At the PET-OMat-S (machine-learned potential) level, In3Ga2P3As2 (space group Cm, No. 8) shows a volume of the conventional unit cell of 504.7 Å³ and a number of formula units Z of 2.
According to HSEsol, chalcopyrite CdSiAs2 has a volume of the unit cell of 373.3 Å³ and a number of formula units Z of 4.
At the r2SCAN+rVV10 level, Tl2SiCl6 (space group Fm-3m, No. 225) shows a unit-cell volume (Z = 4) of 881.3 Å³ and a volume per atom of 24.48 Å³.
At the PBEsol level, Ca3AsPO8 (space group R3m, No. 160) shows a volume of the unit cell (hexagonal axes, 39 atoms) of 466.9 Å³.
According to MACE-MPA-0 (machine-learned potential), Nb4W2CoAl (space group R-3m, No. 166) has a unit-cell volume (hexagonal axes) of 388.6 Å³, a number of atoms in the cell of 24 and a volume per atom of 16.19 Å³.
According to PBEsol, Sc2Pt4AlGe (space group Amm2, No. 38) has a cell volume of 259.6 Å³, a number of formula units Z of 2 and a volume per atom of 16.22 Å³.
According to PBEsol, Na4Ta3NbO12 (space group Im-3m, No. 229) has a unit cell volume (40 atoms) of 491.2 Å³.
According to r2SCAN, LaInN (space group P4/nmm, No. 129) has a unit cell volume of 159.9 Å³, a number of atoms in the cell of 6 and a volume per atom of 26.65 Å³.
According to r2SCAN, TaNb5C6 (space group P-6) has a volume of the unit cell (12 atoms) of 146.5 Å³.
At the r2SCAN level, LiSr2Nd6Al3O16 (space group P4/mmm, No. 123) shows a volume of the unit cell of 343.8 Å³ and a number of formula units Z of 1.
At the r2SCAN+D3(BJ) level, Nb3W2Mo (space group Amm2) shows a volume of the conventional unit cell of 197.7 Å³, a number of atoms in the cell of 12 and a volume per atom of 16.47 Å³.
According to MACE-MPA-0 (machine-learned potential), Mg3Hg5S7Se (space group P3m1, No. 156) has a conventional cell volume of 416.5 Å³ and a number of formula units Z of 1.
At the PBEsol level, Cu4Pb2SeSTe4 (space group Cm) shows a unit cell volume of 639.5 Å³ and a number of formula units Z of 2.
At the r2SCAN level, Ca2PdCu (space group P2_1/m, No. 11) shows a cell volume V (8 atoms) of 187.9 Å³.
According to PBE, Fe6CoPt (space group P4/mmm, No. 123) has a cell volume V (8 atoms) of 98.53 Å³.
At the SevenNet-0 (machine-learned potential) level, In2GaAlS6 (space group Cm, No. 8) shows a volume of the conventional unit cell (20 atoms) of 474.2 Å³.
At the PBE level, Ga2AlAs3 (space group Imm2, No. 44) shows a unit cell volume (Z = 2) of 284.2 Å³.
According to r2SCAN, Cu4Si (space group I4/m, No. 87) has a unit cell volume (Z = 2) of 115.9 Å³.
At the r2SCAN level, Cs2LiVO4 (space group Cmc21) shows a unit cell volume of 606.4 Å³ and a number of formula units Z of 4.
According to r2SCAN+rVV10, AgMgGaSe3 (space group Cm, No. 8) has a conventional cell volume (12 atoms) of 300.8 Å³ and a volume per atom of 25.07 Å³.
At the SevenNet-0+D3(BJ) (machine-learned potential) level, ZnBi2F12 (space group P-1, No. 2) shows a cell volume V (Z = 1) of 220.7 Å³ and a volume per atom of 14.71 Å³.
According to HSE06, FeAu7 (space group Fm-3m) (remark: not the ground state) has a cell volume of 550.8 Å³, a number of atoms in the cell of 32 and a volume per atom of 17.21 Å³.
At the r2SCAN+rVV10 level, RbAgScCl6 (space group C2, No. 5) shows a unit cell volume (Z = 2) of 535.3 Å³.
At the r2SCAN-L level, MgCdZnTe3 (space group R3m, No. 160) shows a unit cell volume (hexagonal axes, Z = 3) of 583.5 Å³.